Calculated properties

Calculations on intermetallic ZrTaNb2 [Fm-3m] with TM yield a unit-cell volume (Z = 4) of 301.1 Å³.

Calculations on Ti4CSb2P [P-3m1] with LAK yield a cell volume of 134.5 Å³ and a number of atoms in the cell of 8.

Calculations on Sr2PtGaN (strontium platinum gallium nitride) [P21/m] with r2SCAN yield a unit cell volume of 227.4 Å³ and a number of atoms in the cell of 10.

Calculations on CsRbThPbS4 [P2/m] with MACE-MPA-0+D3(BJ) (machine-learned potential) yield a unit cell volume of 245.2 Å³ and a number of formula units Z of 1.

With PBEsol, we obtain for Ga7NP3As3 [R3m] a volume of the conventional unit cell (hexagonal axes, 42 atoms) of 835.8 Å³.

With PBEsol, we obtain for Mg2ZnP2 (magnesium zinc phosphide) [I4/mmm] a unit cell volume of 207.2 Å³ and a number of atoms in the cell of 10.

With PBEsol, we obtain for NbPd3 [Fmmm] a unit cell volume (Z = 4) of 239.5 Å³ and a volume per atom of 14.97 Å³.

With HSE06, we obtain for post-perovskite CaPtO3 a conventional cell volume (20 atoms) of 227.0 Å³ and a volume per atom of 11.35 Å³.

Calculations on TlLaSi2O6 [C2/c] with r2SCAN yield a cell volume V of 587.2 Å³ and a number of formula units Z of 4.

With r2SCAN, we obtain for Sm2Ta2O7Cl2 [C2/m] a cell volume V (26 atoms) of 375.4 Å³.

Calculations on Li5SbO5 [C2/c] with r2SCAN yield a unit-cell volume of 457.6 Å³ and a number of atoms in the cell of 44.

With PBEsol, we obtain for CsInTe2 (cesium indium telluride) [I-4m2] a unit cell volume (Z = 2) of 310.7 Å³.

With PBE, we obtain for Rh4Ti3Al [Im-3m] a unit cell volume (16 atoms) of 235.0 Å³.

Calculations on intermetallic Ti3W5 [Pmm2] with r2SCAN+SOC yield a unit cell volume of 129.6 Å³ and a number of formula units Z of 1.

With LDA, we obtain for delta-GaSe [P63mc] a unit-cell volume (Z = 8) of 380.0 Å³.

Calculations on MgZn3O4 [R-3m] with MACE-MPA-0+D3(BJ) (machine-learned potential) yield a unit cell volume (hexagonal axes) of 235.3 Å³, a number of formula units Z of 3 and a volume per atom of 9.804 Å³.

With optB88-vdW, we obtain for LaOs2Zn2C (lanthanum osmium zinc carbide) [P4/mmm] a cell volume V of 97.39 Å³, a number of atoms in the cell of 6 and a volume per atom of 16.23 Å³.

With PBE, we obtain for HfTa5N6 (hafnium tantalum nitride) [C2/m] a unit cell volume of 263.4 Å³ and a number of formula units Z of 2.

Calculations on Hf4N3 (hafnium nitride) [R3m] with OFR2 yield a unit cell volume (hexagonal axes) of 275.9 Å³ and a number of formula units Z of 3.

With HSE06, we obtain for LiZrSe2 (lithium zirconium selenide) [P-3m1] a volume of the unit cell (4 atoms) of 79.60 Å³.

Calculations on PbSrIr2O6 (lead strontium iridium oxide) [P-6m2] with SevenNet-l3i5 (machine-learned potential) yield a unit cell volume of 140.4 Å³ and a number of formula units Z of 1.

With r2SCAN, we obtain for intermetallic GdPd2In [Fm-3m] a unit cell volume of 313.6 Å³ and a number of atoms in the cell of 16.

Calculations on Ga2B2As3Sb [P3m1] with HSE06 yield a unit cell volume of 153.7 Å³, a number of atoms in the cell of 8 and a volume per atom of 19.21 Å³.

With r2SCAN, we obtain for GeSi11 [P-4m2] a unit cell volume (12 atoms) of 243.9 Å³.